Computed values

Task: estimate the r²SCAN result for Ga₂GeO₅ (C2/m).
Answer: volume of the unit cell 370.6 Å³ and number of atoms in the cell 32